Computed values

According to r2SCAN, Zr6AgC4 in Cmcm has an average Bader volume per Zr atom of 13.7 Å³, an average Bader volume per Ag atom of 26.9 Å³ and an average Bader volume per C atom of 15.3 Å³.
According to r2SCAN+U, Fe4Ta2O9 in Cc has an average Bader volume per Fe atom of 9.6 Å³, an average Bader volume per Ta atom of 9.3 Å³ and an average Bader volume per O atom of 12.5 Å³.
At the r2SCAN level, BaH2Te2O8 in P2_1/c, No. 14 shows an average Bader volume per Ba atom of 25.2 Å³, an average Bader volume per H atom of 1.6 Å³, an average Bader volume per Te atom of 8.9 Å³ and an average Bader volume per O atom of 15.5 Å³.
According to r2SCAN, intermetallic Pd4AuIn3 in P4/mmm, No. 123 has an average Bader volume per Pd atom of 17.5 Å³, an average Bader volume per Au atom of 19.3 Å³ and an average Bader volume per In atom of 15.7 Å³.
According to r2SCAN, intermetallic La2Zn4Ga3Sn in P-4m2, No. 115 has an average Bader volume per La atom of 23.4 Å³, an average Bader volume per Zn atom of 17.5 Å³, an average Bader volume per Ga atom of 20.5 Å³ and an average Bader volume per Sn atom of 25.4 Å³.
At the r2SCAN level, BaCaNb4O12 in P4/mmm shows an average Bader volume per Ba atom of 20.6 Å³, an average Bader volume per Ca atom of 12.7 Å³, an average Bader volume per Nb atom of 8.8 Å³ and an average Bader volume per O atom of 14.6 Å³.
According to r2SCAN+rVV10, LiGaSnSe4 in I-4 has an average Bader volume per Li atom of 3.8 Å³, an average Bader volume per Ga atom of 14.7 Å³, an average Bader volume per Sn atom of 21.2 Å³ and an average Bader volume per Se atom of 35.7 Å³.
According to r2SCAN+rVV10, C20H20N10NiO2S4 in P-1, No. 2 has an average Bader volume per Ni atom of 13.2 Å³, an average Bader volume per C atom of 8.6 Å³, an average Bader volume per O atom of 17.1 Å³, an average Bader volume per N atom of 15.1 Å³, an average Bader volume per H atom of 4.4 Å³ and an average Bader volume per S atom of 26.9 Å³.
At the r2SCAN+rVV10 level, C4H8Br2CdO4Pb2 in P-1, No. 2 shows an average Bader volume per Pb atom of 26.1 Å³, an average Bader volume per Cd atom of 16.3 Å³, an average Bader volume per H atom of 6.7 Å³, an average Bader volume per C atom of 7.3 Å³, an average Bader volume per O atom of 12.2 Å³ and an average Bader volume per Br atom of 39.9 Å³.
According to r2SCAN+rVV10, Cs2NaInAt6 in Fm-3m has an average Bader volume per Cs atom of 44.7 Å³, an average Bader volume per Na atom of 9.8 Å³, an average Bader volume per In atom of 18.8 Å³ and an average Bader volume per At atom of 57.7 Å³.
At the r2SCAN+rVV10 level, BaSb3 (barium antimonide) in C2/m, No. 12 shows an average Bader volume per Ba atom of 28.9 Å³ and an average Bader volume per Sb atom of 36.8 Å³.
At the r2SCAN level, intermetallic Co4In in I4/m, No. 87 shows an average Bader volume per Co atom of 12.1 Å³ and an average Bader volume per In atom of 15.2 Å³.